{"compound": "alluaudite-type AgNi3(HPO4)2(PO4)", "method": "r2SCAN+U shifted to the HSE06 gap", "n (λ = 589 nm, E nearly ⊥ ab)": 1.75, "589 nm refractive index along an indicatrix axis inclined at 6° to a": 1.77, "index of refraction for b-polarized light (589 nm)": 1.79}
{"compound": "FrFeI3", "space_group": "No. 15", "method": "r2SCAN+U+rVV10 shifted to the HSE06 gap", "589 nm refractive index along an indicatrix axis inclined at 32° to a": 2.08, "index of refraction for b-polarized light (589 nm)": 2.08, "refractive index at 589 nm at 32° to the c axis": 2.14}
{"compound": "Ba3Sr3As2P4", "space_group": "No. 189", "method": "r2SCAN+rVV10 shifted to the HSE06 gap", "index of refraction at 589 nm for light polarized perpendicular to the c-axis": 2.88, "n (E ∥ c, λ = 589 nm)": 4.07}
{"compound": "Pb4O(PO4)2", "space_group": "P21/c", "method": "r2SCAN shifted to the HSE06 gap", "refractive index at 589 nm at 5° to the c axis": 2.02, "589 nm index of refraction with vibration direction approximately normal to (100)": 2.06, "index of refraction for b-polarized light (589 nm)": 2.06}
{"compound": "SrLaCuTe2S", "space_group": "Cmcm", "method": "r2SCAN+rVV10 shifted to the HSE06 gap", "refractive index n_a at 589 nm": 3.21, "index of refraction for b-polarized light (589 nm)": 3.37, "n (E ∥ c, λ = 589 nm)": 3.13}
{"compound": "BiBSe3O9", "space_group": "No. 14", "method": "r2SCAN shifted to the HSE06 gap", "589 nm index of refraction with vibration direction approximately normal to (100)": 1.98, "refractive index at 589 nm at 8° to the c axis": 2.05, "index of refraction for b-polarized light (589 nm)": 2.07}
{"compound": "NaFe(AsO4)F", "space_group": "C2/c", "method": "r2SCAN+U shifted to the HSE06 gap", "n (E ∥ c, λ = 589 nm)": 1.76, "index of refraction for b-polarized light (589 nm)": 1.85, "refractive index at 589 nm normal to the bc plane": 1.85}
{"compound": "CsBi2CuS4", "space_group": "Cmc21", "method": "r2SCAN+rVV10 shifted to the HSE06 gap", "refractive index n_a at 589 nm": 3.73, "index of refraction for b-polarized light (589 nm)": 3.76, "n (E ∥ c, λ = 589 nm)": 4.55}
{"compound": "olivine-type LiCoAsO4", "method": "r2SCAN+U shifted to the HSE06 gap", "refractive index n_a at 589 nm": 1.82, "index of refraction for b-polarized light (589 nm)": 1.82, "n (E ∥ c, λ = 589 nm)": 1.87}
{"compound": "Ba2CaWN4", "space_group": "No. 61", "method": "r2SCAN shifted to the HSE06 gap", "refractive index n_a at 589 nm": 2.38, "index of refraction for b-polarized light (589 nm)": 2.40, "n (E ∥ c, λ = 589 nm)": 2.37}
{"compound": "Rb3Ag2HP4O14", "space_group": "P-1", "method": "r2SCAN shifted to the HSE06 gap", "n(589 nm) at 44° from the b axis": 1.59, "refractive index at 589 nm at 31° to the c axis": 1.72, "refractive index n_a at 589 nm": 2.89}
{"compound": "BaAl2As2", "space_group": "No. 14", "method": "r2SCAN+rVV10 shifted to the HSE06 gap", "refractive index at 589 nm normal to the bc plane": 3.75, "n (E ∥ c, λ = 589 nm)": 4.03, "index of refraction for b-polarized light (589 nm)": 4.09}
{"compound": "NaCrHf2F11", "space_group": "P-1", "method": "r2SCAN+U shifted to the HSE06 gap", "refractive index at 589 nm at 42° to the c axis": 1.46, "n(589 nm) at 21° from the b axis": 1.48, "589 nm index of refraction with vibration direction approximately normal to (100)": 1.48}
{"compound": "Mn3Cr3Te2O16", "space_group": "No. 1", "method": "r2SCAN+U shifted to the HSE06 gap", "refractive index at 589 nm at 25° to the c axis": 2.38, "589 nm refractive index along an indicatrix axis inclined at 39° to a": 2.65, "n(589 nm) at 24° from the b axis": 2.69}
{"compound": "Cs2FeGaS4", "space_group": "C2", "method": "r2SCAN+rVV10 shifted to the HSE06 gap", "index of refraction for b-polarized light (589 nm)": 2.04, "refractive index at 589 nm normal to the bc plane": 2.04, "n (E ∥ c, λ = 589 nm)": 2.27}
{"compound": "C10H10Br2CdN2", "space_group": "No. 58", "method": "r2SCAN+rVV10 shifted to the HSE06 gap", "refractive index n_a at 589 nm": 1.91, "index of refraction for b-polarized light (589 nm)": 1.90, "n (E ∥ c, λ = 589 nm)": 1.65}
{"compound": "Rb2Al2O(AsO4)2", "space_group": "P-1", "method": "r2SCAN shifted to the HSE06 gap", "589 nm refractive index along an indicatrix axis inclined at 18° to a": 1.58, "n(589 nm) at 41° from the b axis": 1.59, "refractive index at 589 nm at 48° to the c axis": 1.61}
{"compound": "LaErO3", "space_group": "Pnma", "method": "r2SCAN shifted to the HSE06 gap", "refractive index n_a at 589 nm": 2.01, "index of refraction for b-polarized light (589 nm)": 1.97, "n (E ∥ c, λ = 589 nm)": 2.02}
{"compound": "Rb2ScPuSe4", "space_group": "No. 10", "method": "r2SCAN+rVV10 shifted to the HSE06 gap", "n (λ = 589 nm, E nearly ⊥ ab)": 2.34, "index of refraction for b-polarized light (589 nm)": 2.73, "589 nm refractive index along an indicatrix axis inclined at 6° to a": 2.88}
{"compound": "Na4UO2(CO3)3", "space_group": "Cc", "lab value": "Na4UO2(CO3)3 (phase not stated): refractive index 1.645 (at 589 nm, middle principal value)", "method": "r2SCAN shifted to the HSE06 gap", "n (λ = 589 nm, E nearly ⊥ ab)": 1.62, "589 nm refractive index along an indicatrix axis inclined at 7° to a": 1.72, "index of refraction for b-polarized light (589 nm)": 1.72}
{"compound": "CaGe2F6", "space_group": "No. 15", "method": "r2SCAN shifted to the HSE06 gap", "index of refraction for b-polarized light (589 nm)": 1.50, "refractive index at 589 nm at 9° to the c axis": 1.51, "589 nm index of refraction with vibration direction approximately normal to (100)": 1.58}
{"compound": "Ra3SrTe4", "space_group": "Cmmm", "method": "r2SCAN+rVV10 shifted to the HSE06 gap", "refractive index n_a at 589 nm": 2.49, "index of refraction for b-polarized light (589 nm)": 2.49, "n (E ∥ c, λ = 589 nm)": 2.48}
{"compound": "C8H16CuF6N4O4V", "space_group": "No. 13", "method": "r2SCAN+rVV10 shifted to the HSE06 gap", "refractive index n_a at 589 nm": 1.59, "index of refraction for b-polarized light (589 nm)": 1.65, "n (E ∥ c, λ = 589 nm)": 1.66}
{"compound": "C3H7N3O4S", "space_group": "P21/c", "method": "r2SCAN+rVV10 shifted to the HSE06 gap", "refractive index at 589 nm at 49° to the c axis": 1.59, "index of refraction for b-polarized light (589 nm)": 1.64, "589 nm refractive index along an indicatrix axis inclined at 31° to a": 1.68}
{"compound": "C16H12I2", "space_group": "No. 166", "method": "r2SCAN+rVV10 shifted to the HSE06 gap", "index of refraction at 589 nm for light polarized perpendicular to the c-axis": 1.76, "n (E ∥ c, λ = 589 nm)": 2.06}
{"compound": "Ca3HoSb3", "space_group": "Cc", "method": "r2SCAN+rVV10 shifted to the HSE06 gap", "index of refraction for b-polarized light (589 nm)": 3.94, "refractive index at 589 nm at 47° to the c axis": 3.95, "589 nm refractive index along an indicatrix axis inclined at 12° to a": 4.01}
{"compound": "Sr2ZrVO6", "space_group": "No. 14", "method": "r2SCAN+U shifted to the HSE06 gap", "589 nm refractive index along an indicatrix axis inclined at 5° to a": 2.27, "index of refraction for b-polarized light (589 nm)": 2.29, "n (λ = 589 nm, E nearly ⊥ ab)": 2.33}
{"compound": "Tl2SrUF8", "space_group": "No. 47", "method": "r2SCAN+U shifted to the HSE06 gap", "refractive index n_a at 589 nm": 1.68, "index of refraction for b-polarized light (589 nm)": 1.67, "n (E ∥ c, λ = 589 nm)": 1.69}
{"compound": "C28H30N4O2S2", "space_group": "No. 2", "method": "r2SCAN+rVV10 shifted to the HSE06 gap", "n(589 nm) at 32° from the b axis": 0.30, "589 nm refractive index along an indicatrix axis inclined at 25° to a": 1.63, "refractive index at 589 nm at 27° to the c axis": 2.29}
{"compound": "Na3Bi2NpTe6", "space_group": "No. 12", "method": "r2SCAN+rVV10 shifted to the HSE06 gap", "refractive index n for 589 nm light polarised normal to (001)": 3.27, "index of refraction for b-polarized light (589 nm)": 3.65, "refractive index n_a at 589 nm": 3.65}
{"compound": "LiBiOS", "space_group": "No. 29", "method": "r2SCAN+rVV10 shifted to the HSE06 gap", "refractive index n_a at 589 nm": 5.30, "index of refraction for b-polarized light (589 nm)": 2.45, "n (E ∥ c, λ = 589 nm)": 5.49}
{"compound": "NASICON-type TlTi2(PO4)3", "method": "r2SCAN shifted to the HSE06 gap", "index of refraction at 589 nm for light polarized perpendicular to the c-axis": 1.96, "n (E ∥ c, λ = 589 nm)": 2.03}